## Rb₃As₂Br₆Cl₃ (space group P3̄m1)
r2SCAN+rVV10 results
band centre from the valence band top (filled shells, Br 4p): -2.11 eV
electrons per atom (filled shells, Cl 3p): 5.5
band centre from the valence band top (filled shells, Cl 3p): -2.20 eV

## PaS₂I (space group Pmmn)
r2SCAN+rVV10 results
band centre from the valence band top (filled shells, I 5p): -1.41 eV

## Cs₂NbSeBr₅ (space group I4mm)
r2SCAN+rVV10 results
band centre from the valence band top (filled shells, Br 4p): -1.82 eV

## FrPbAs (space group R3m)
r2SCAN+rVV10 results
band centre from the valence band top (filled shells, As 4p): -1.98 eV

## CsPuVCl₆ (space group P312)
r2SCAN+U results
band centre from the valence band top (filled shells, V 3d): -0.78 eV
electrons per atom (filled shells, Cl 3p): 5.5
band centre from the valence band top (filled shells, Cl 3p): -3.35 eV

## CsCeCdS₃ (space group Cmcm)
r2SCAN+rVV10 results
band centre from the valence band top (filled shells, Cd 4d): -9.45 eV
electrons per atom (filled shells, S 3p): 4.9
band centre from the valence band top (filled shells, S 3p): -3.11 eV

## Ba₃SnP₃ (space group P2₁/c)
r2SCAN+rVV10 results
band centre from the valence band top (filled shells, P 3p): -1.78 eV

## AgInGeTe₄ (space group I4̄)
r2SCAN+rVV10 results
band centre from the valence band top (filled shells, Ge 4s): -9.33 eV
electrons per atom (filled shells, Ge 4p): 2.5
electrons per atom (filled shells, Te 5s): 1.8
band centre from the valence band top (filled shells, Te 5s): -10.99 eV
electrons per atom (filled shells, Te 5p): 4.3
band centre from the valence band top (filled shells, Te 5p): -2.48 eV

## C5H5Cl2Ru (space group C2/c)
r2SCAN+rVV10 results
band centre from the valence band top (filled shells, Cl 3p): -2.87 eV

## CsCaGaTe3 (space group Cmcm)
r2SCAN+rVV10 results
band centre from the valence band top (filled shells, Te 5s): -10.47 eV
electrons per atom (filled shells, Te 5p): 4.8
band centre from the valence band top (filled shells, Te 5p): -1.75 eV

## TlFeCl5 (space group P-1)
r2SCAN+U+rVV10 results
band centre from the valence band top (filled shells, Cl 3p): -1.57 eV